CaCu2O4 (space group Pmna) / r2SCAN / modulus of rigidity (G) 39.7 GPa / Young's modulus (Y) 104 GPa / Poisson's ratio 0.31 / density 4.51 g/cm³ / incompressibility K 82.1 GPa / universal anisotropy index (5G_V/G_R + K_V/K_R − 6) 2.4
cubic Laves phase NpNi2 / r2SCAN / modulus of rigidity (G) 50.9 GPa / Young's modulus (Y) 135 GPa / Poisson's ratio 0.33 / density 13.2 g/cm³ / incompressibility K 131 GPa / universal anisotropy index (5G_V/G_R + K_V/K_R − 6) 0.02
hexagonal Pt2Te (space group P6_3/mmc) / r2SCAN / modulus of rigidity (G) 46.7 GPa / Young's modulus (Y) 128 GPa / Poisson's ratio 0.37 / density 14.6 g/cm³ / incompressibility K 163 GPa / universal anisotropy index (5G_V/G_R + K_V/K_R − 6) 0.25
hexagonal Er2CoAl3 (space group P6_3/mmc) / r2SCAN / modulus of rigidity (G) 65.8 GPa / Young's modulus (Y) 159 GPa / Poisson's ratio 0.21 / density 7.18 g/cm³ / incompressibility K 92.0 GPa / universal anisotropy index (5G_V/G_R + K_V/K_R − 6) 0.01
face-centered cubic Rh / r2SCAN / modulus of rigidity (G) 163 GPa / Young's modulus (Y) 411 GPa; vs experimental value: shear modulus 147 GPa (fcc), Young's modulus 372 GPa (fcc)
cubic Sc4Co7Ge6 (space group Im-3m) / r2SCAN / modulus of rigidity (G) 102 GPa / Young's modulus (Y) 246 GPa / Poisson's ratio 0.21 / density 7.18 g/cm³ / incompressibility K 143 GPa / universal anisotropy index (5G_V/G_R + K_V/K_R − 6) 0.01
monoclinic Rb3MnO3 (space group P2_1/c) / r2SCAN+U / modulus of rigidity (G) 16.4 GPa / Young's modulus (Y) 43.0 GPa / Poisson's ratio 0.31 / density 4.19 g/cm³ / incompressibility K 38.2 GPa / universal anisotropy index (5G_V/G_R + K_V/K_R − 6) 0.58
HfPd9Al2 (space group P4/mmm) / r2SCAN / modulus of rigidity (G) 65.3 GPa / Young's modulus (Y) 175 GPa / Poisson's ratio 0.34 / density 11 g/cm³ / incompressibility K 184 GPa / universal anisotropy index (5G_V/G_R + K_V/K_R − 6) 1.4
orthorhombic Tl2CdCl4 (space group Pbam) / r2SCAN+rVV10 / modulus of rigidity (G) 10.4 GPa / Young's modulus (Y) 27.1 GPa / Poisson's ratio 0.30 / density 5.61 g/cm³ / incompressibility K 22.2 GPa / universal anisotropy index (5G_V/G_R + K_V/K_R − 6) 0.24
Ta3CuAl2C (space group Fd-3m) / r2SCAN / modulus of rigidity (G) 142 GPa / Young's modulus (Y) 347 GPa / Poisson's ratio 0.22 / density 11.3 g/cm³ / incompressibility K 207 GPa / universal anisotropy index (5G_V/G_R + K_V/K_R − 6) 0.06
monoclinic ordered Hf2IrPdSnSb0.5As0.5 (space group Pm) / r2SCAN / modulus of rigidity (G) 55 GPa / Young's modulus (Y) 147 GPa
rhombohedral Ag3PO4 (space group R3c) / r2SCAN / modulus of rigidity (G) 12.3 GPa / Young's modulus (Y) 35.3 GPa / Poisson's ratio 0.43 / density 6.36 g/cm³ / incompressibility K 80.8 GPa / universal anisotropy index (5G_V/G_R + K_V/K_R − 6) 0.90; vs experimental value: Ag3PO4 (P-43n): density 6.37 g/cm³
zinc-blende GaBi (space group F-43m) / r2SCAN+rVV10 / modulus of rigidity (G) 24 GPa / Young's modulus (Y) 62 GPa
orthorhombic IrB (space group Cmcm) / r2SCAN / modulus of rigidity (G) 82.5 GPa / Young's modulus (Y) 219 GPa / Poisson's ratio 0.33 / density 14.7 g/cm³ / incompressibility K 192 GPa / universal anisotropy index (5G_V/G_R + K_V/K_R − 6) 3.9
cubic Nb6RhAu (space group Pm-3) / r2SCAN / modulus of rigidity (G) 86 GPa / Young's modulus (Y) 225 GPa
KSr3RuO6 (space group R-3c) / r2SCAN / modulus of rigidity (G) 49 GPa / Young's modulus (Y) 125 GPa
PtZn2Ge (space group P63/mmc) / r2SCAN / modulus of rigidity (G) 28.2 GPa / Young's modulus (Y) 78.8 GPa / Poisson's ratio 0.40 / density 10.4 g/cm³ / incompressibility K 130 GPa / universal anisotropy index (5G_V/G_R + K_V/K_R − 6) 4.1
tetragonal ZrNbCu (space group P4/nmm) / r2SCAN / modulus of rigidity (G) 48 GPa / Young's modulus (Y) 130 GPa
AgSnSb (space group F-43m) / r2SCAN+rVV10 / modulus of rigidity (G) 5.6 GPa / Young's modulus (Y) 16.3 GPa / Poisson's ratio 0.46 / density 7.46 g/cm³ / incompressibility K 64.0 GPa / universal anisotropy index (5G_V/G_R + K_V/K_R − 6) 11
chalcopyrite-ordered GaSb0.5As0.5 / r2SCAN+rVV10 / modulus of rigidity (G) 40.6 GPa / Young's modulus (Y) 101 GPa / Poisson's ratio 0.24 / density 5.51 g/cm³ / incompressibility K 64.3 GPa / universal anisotropy index (5G_V/G_R + K_V/K_R − 6) 0.44
tetragonal Cr3FeAl2 (space group P4mm) / r2SCAN / modulus of rigidity (G) 100 GPa / Young's modulus (Y) 236 GPa / Poisson's ratio 0.18 / density 5.61 g/cm³ / incompressibility K 122 GPa / universal anisotropy index (5G_V/G_R + K_V/K_R − 6) 0.47
Ba6AsSe3S2 (space group C2/m) / r2SCAN+rVV10 / modulus of rigidity (G) 19.7 GPa / Young's modulus (Y) 51.0 GPa / Poisson's ratio 0.29 / density 4.71 g/cm³ / incompressibility K 40.6 GPa / universal anisotropy index (5G_V/G_R + K_V/K_R − 6) 1.1
tetragonal BaAu2Bi4 (space group P4_2/mnm) / r2SCAN+rVV10 / modulus of rigidity (G) 14.5 GPa / Young's modulus (Y) 40.2 GPa / Poisson's ratio 0.39 / density 11 g/cm³ / incompressibility K 58.8 GPa / universal anisotropy index (5G_V/G_R + K_V/K_R − 6) 0.61
Heusler CeAu2In / r2SCAN / modulus of rigidity (G) 17.1 GPa / Young's modulus (Y) 48.2 GPa / Poisson's ratio 0.41 / density 11.9 g/cm³ / incompressibility K 85.4 GPa / universal anisotropy index (5G_V/G_R + K_V/K_R − 6) 0.07